tetragonal As4 Ca2 Pd1 Pt3 in P$\bar{4}$m2 was studied in DFT-r2SCAN, where its imaginary part of the interband dielectric function at 3 eV equals 8.4 and its imaginary part of the interband dielectric function at 5 eV equals 6.7.
Within DFT-r2SCAN, tetragonal Ca1 Hf2 Rh3 in P4/mmm is found to have an imaginary part of the interband dielectric function at 0.5 eV of 63, an imaginary part of the interband dielectric function at 0.75 eV of 44, an imaginary part of the interband dielectric function at 1 eV of 30, an imaginary part of the interband dielectric function at 1.25 eV of 22, an imaginary part of the interband dielectric function at 1.5 eV of 17 and an imaginary part of the interband dielectric function at 2 eV of 9.8.
orthorhombic Cu2 Ga1 in Pnma was studied in DFT-r2SCAN, where its imaginary part of the interband dielectric function at 3 eV equals 9.7 and its imaginary part of the interband dielectric function at 5 eV equals 8.1.
tetragonal Ru5 Ta1 V4 in P4/mmm was studied in DFT-r2SCAN, where its imaginary part of the interband dielectric function at 0.5 eV equals 93, its imaginary part of the interband dielectric function at 0.75 eV equals 52, its imaginary part of the interband dielectric function at 1 eV equals 34, its imaginary part of the interband dielectric function at 1.25 eV equals 31, its imaginary part of the interband dielectric function at 1.5 eV equals 35 and its imaginary part of the interband dielectric function at 2 eV equals 37.
HfNb2Ru5B2 in Cmmm was studied in DFT-r2SCAN, where its imaginary part of the interband dielectric function at 3 eV equals 32 and its imaginary part of the interband dielectric function at 5 eV equals 16.
Within DFT-r2SCAN, tetragonal Ir3 Mg1 Nb2 in P4/mmm is found to have an imaginary part of the interband dielectric function at 0.5 eV of 65, an imaginary part of the interband dielectric function at 0.75 eV of 45, an imaginary part of the interband dielectric function at 1 eV of 21, an imaginary part of the interband dielectric function at 1.25 eV of 14, an imaginary part of the interband dielectric function at 1.5 eV of 18 and an imaginary part of the interband dielectric function at 2 eV of 26.
tetragonal Au1 Ba1 Ge1 Sn2 in I4mm was studied in DFT-r2SCAN, where its imaginary part of the interband dielectric function at 0.5 eV equals 34, its imaginary part of the interband dielectric function at 0.75 eV equals 26, its imaginary part of the interband dielectric function at 1 eV equals 28, its imaginary part of the interband dielectric function at 1.25 eV equals 27, its imaginary part of the interband dielectric function at 1.5 eV equals 29 and its imaginary part of the interband dielectric function at 2 eV equals 25.
orthorhombic Ca2 Mg1 Sn5 in Pbam was studied in DFT-r2SCAN, where its imaginary part of the interband dielectric function at 0.5 eV equals 164, its imaginary part of the interband dielectric function at 0.75 eV equals 94, its imaginary part of the interband dielectric function at 1 eV equals 65, its imaginary part of the interband dielectric function at 1.25 eV equals 47, its imaginary part of the interband dielectric function at 1.5 eV equals 34 and its imaginary part of the interband dielectric function at 2 eV equals 17.
Zr2TiZnC in P4/mmm was studied in DFT-r2SCAN, where its imaginary part of the interband dielectric function at 0.5 eV equals 50, its imaginary part of the interband dielectric function at 0.75 eV equals 18, its imaginary part of the interband dielectric function at 1 eV equals 17, its imaginary part of the interband dielectric function at 1.25 eV equals 18, its imaginary part of the interband dielectric function at 1.5 eV equals 19 and its imaginary part of the interband dielectric function at 2 eV equals 18.
Within DFT-r2SCAN, monoclinic Ag3 Pd4 Pt1 in C2/m is found to have an imaginary part of the interband dielectric function at 3 eV of 9.7 and an imaginary part of the interband dielectric function at 5 eV of 5.0.
Within DFT-r2SCAN, tetragonal Nb1 Pd1 Zn2 in P4/mmm is found to have an imaginary part of the interband dielectric function at 3 eV of 15 and an imaginary part of the interband dielectric function at 5 eV of 6.7.
monoclinic Ag8 Cu1 In2 in C2/m was studied in DFT-r2SCAN, where its imaginary part of the interband dielectric function at 3 eV equals 6.3 and its imaginary part of the interband dielectric function at 5 eV equals 3.2.
Within DFT-r2SCAN, hexagonal Au2 Ga2 Hf1 La1 in P$\bar{6}$m2 is found to have an imaginary part of the interband dielectric function at 3 eV of 14 and an imaginary part of the interband dielectric function at 5 eV of 8.8.
tetragonal Ga2 Y5 Zn1 in I4/mcm was studied in DFT-r2SCAN, where its imaginary part of the interband dielectric function at 3 eV equals 6.8 and its imaginary part of the interband dielectric function at 5 eV equals 8.0.
rhombohedral Au4 Ga2 Sn1 in R$\bar{3}$m was studied in DFT-r2SCAN, where its imaginary part of the interband dielectric function at 0.5 eV equals 94, its imaginary part of the interband dielectric function at 0.75 eV equals 53, its imaginary part of the interband dielectric function at 1 eV equals 38, its imaginary part of the interband dielectric function at 1.25 eV equals 36, its imaginary part of the interband dielectric function at 1.5 eV equals 27 and its imaginary part of the interband dielectric function at 2 eV equals 17.
monoclinic B3 Rh6 Si1 in P2$_{1}$/m was studied in DFT-r2SCAN, where its imaginary part of the interband dielectric function at 3 eV equals 11 and its imaginary part of the interband dielectric function at 5 eV equals 10.
Within DFT-r2SCAN, tetragonal Ag4 Sb1 Se5 in I4/m is found to have an imaginary part of the interband dielectric function at 3 eV of 11 and an imaginary part of the interband dielectric function at 5 eV of 8.0.
monoclinic In7 Sn3 in C2/m was studied in DFT-r2SCAN, where its imaginary part of the interband dielectric function at 3 eV equals 9.3 and its imaginary part of the interband dielectric function at 5 eV equals 1.8.
orthorhombic Ba1 Cu1 Zn3 in Cmcm was studied in DFT-r2SCAN, where its imaginary part of the interband dielectric function at 0.5 eV equals 92, its imaginary part of the interband dielectric function at 0.75 eV equals 58, its imaginary part of the interband dielectric function at 1 eV equals 50, its imaginary part of the interband dielectric function at 1.25 eV equals 33, its imaginary part of the interband dielectric function at 1.5 eV equals 24 and its imaginary part of the interband dielectric function at 2 eV equals 17.
tetragonal Ag1 Ba4 In1 in P4/mmm was studied in DFT-r2SCAN, where its imaginary part of the interband dielectric function at 0.5 eV equals 38, its imaginary part of the interband dielectric function at 0.75 eV equals 28, its imaginary part of the interband dielectric function at 1 eV equals 26, its imaginary part of the interband dielectric function at 1.25 eV equals 22, its imaginary part of the interband dielectric function at 1.5 eV equals 14 and its imaginary part of the interband dielectric function at 2 eV equals 8.5.
hexagonal Ge1 Li1 Pr1 in P$\bar{6}$2m was studied in DFT-r2SCAN, where its imaginary part of the interband dielectric function at 0.5 eV equals 15, its imaginary part of the interband dielectric function at 0.75 eV equals 14, its imaginary part of the interband dielectric function at 1 eV equals 13, its imaginary part of the interband dielectric function at 1.25 eV equals 13, its imaginary part of the interband dielectric function at 1.5 eV equals 17 and its imaginary part of the interband dielectric function at 2 eV equals 24.
Within DFT-r2SCAN, HfSi in Cmcm is found to have an imaginary part of the interband dielectric function at 0.5 eV of 52, an imaginary part of the interband dielectric function at 0.75 eV of 48, an imaginary part of the interband dielectric function at 1 eV of 38, an imaginary part of the interband dielectric function at 1.25 eV of 30, an imaginary part of the interband dielectric function at 1.5 eV of 24 and an imaginary part of the interband dielectric function at 2 eV of 18.
orthorhombic Al8 Ga3 La3 in Immm was studied in DFT-r2SCAN, where its imaginary part of the interband dielectric function at 0.5 eV equals 89, its imaginary part of the interband dielectric function at 0.75 eV equals 67, its imaginary part of the interband dielectric function at 1 eV equals 59, its imaginary part of the interband dielectric function at 1.25 eV equals 43, its imaginary part of the interband dielectric function at 1.5 eV equals 33 and its imaginary part of the interband dielectric function at 2 eV equals 28.
Fe3Al in I4/mmm was studied in DFT-r2SCAN, where its imaginary part of the interband dielectric function at 0.5 eV equals 37, its imaginary part of the interband dielectric function at 0.75 eV equals 20, its imaginary part of the interband dielectric function at 1 eV equals 17, its imaginary part of the interband dielectric function at 1.25 eV equals 19, its imaginary part of the interband dielectric function at 1.5 eV equals 15 and its imaginary part of the interband dielectric function at 2 eV equals 19.
Within DFT-r2SCAN, NaIr4P12 in Im-3 is found to have an imaginary part of the interband dielectric function at 0.5 eV of 14, an imaginary part of the interband dielectric function at 0.75 eV of 6.8, an imaginary part of the interband dielectric function at 1 eV of 3.4, an imaginary part of the interband dielectric function at 1.25 eV of 1.6, an imaginary part of the interband dielectric function at 1.5 eV of 1.1 and an imaginary part of the interband dielectric function at 2 eV of 1.8.
Within DFT-r2SCAN, rhombohedral Ca2 Ni5 Zn12 in R$\bar{3}$m is found to have an imaginary part of the interband dielectric function at 3 eV of 12 and an imaginary part of the interband dielectric function at 5 eV of 5.3.
Within DFT-r2SCAN, orthorhombic Ag2 O3 Sr1 in Pmmn is found to have an imaginary part of the interband dielectric function at 3 eV of 3.7 and an imaginary part of the interband dielectric function at 5 eV of 2.4.
Ca2Pt3As in R-3m was studied in DFT-r2SCAN, where its imaginary part of the interband dielectric function at 0.5 eV equals 103, its imaginary part of the interband dielectric function at 0.75 eV equals 69, its imaginary part of the interband dielectric function at 1 eV equals 44, its imaginary part of the interband dielectric function at 1.25 eV equals 23, its imaginary part of the interband dielectric function at 1.5 eV equals 15 and its imaginary part of the interband dielectric function at 2 eV equals 12.
orthorhombic In2 Sc2 Zn1 in Amm2 was studied in DFT-r2SCAN, where its imaginary part of the interband dielectric function at 0.5 eV equals 30, its imaginary part of the interband dielectric function at 0.75 eV equals 31, its imaginary part of the interband dielectric function at 1 eV equals 27, its imaginary part of the interband dielectric function at 1.25 eV equals 24, its imaginary part of the interband dielectric function at 1.5 eV equals 19 and its imaginary part of the interband dielectric function at 2 eV equals 17.
monoclinic Ag1 Ge2 Y1 in P2$_{1}$/m was studied in DFT-r2SCAN, where its imaginary part of the interband dielectric function at 3 eV equals 17 and its imaginary part of the interband dielectric function at 5 eV equals 8.3.
monoclinic Ca1 Pd1 Sn2 in P2$_{1}$/m was studied in DFT-r2SCAN, where its imaginary part of the interband dielectric function at 3 eV equals 11 and its imaginary part of the interband dielectric function at 5 eV equals 6.1.
MgHfZr2C in P4/mmm was studied in DFT-r2SCAN, where its imaginary part of the interband dielectric function at 0.5 eV equals 2.2, its imaginary part of the interband dielectric function at 0.75 eV equals 7.0, its imaginary part of the interband dielectric function at 1 eV equals 20, its imaginary part of the interband dielectric function at 1.25 eV equals 23, its imaginary part of the interband dielectric function at 1.5 eV equals 18 and its imaginary part of the interband dielectric function at 2 eV equals 16.